According to HSE06, Hg2SnSiP4 (space group I-4) has a computed minimum direct band gap of 1.17 eV and a computed SOC-corrected band gap of 1.16 eV.